DFT results

According to r2SCAN, Sc3Pd2Al4 (space group P-6) has a cell volume (Z = 1) of 160.6 Å³ and a volume per atom of 17.84 Å³.
According to r2SCAN+rVV10, BaTcO4I (space group C2/m) has a unit-cell volume of 671.7 Å³ and a number of formula units Z of 4.